Calculated properties

When cubic Laves phase CaNi2 is calculated with DFT (PBEsol), the electron-phonon coupling constant λ is 0.204 and the electrons' mean free path at 300 K is 6.315 nm. When rock-salt hafnium nitride (#225) ((110)-plane biaxial strain: -2.4%) is calculated with DFT (PBEsol), the electron-phonon coupling constant λ is 0.678 and the electrons' mean free path at 300 K is 6.735 nm. When Au3Pd (Pm-3m) (on the lattice of Au3Cu) is calculated with DFT (PBEsol), the electron-phonon coupling constant λ is 0.097 and the electrons' mean free path at 300 K is 49.36 nm. When B1 hafnium carbide is calculated with DFT (r2SCAN), the electron-phonon coupling constant λ is 0.189 and the electrons' mean free path at 300 K is 24.80 nm.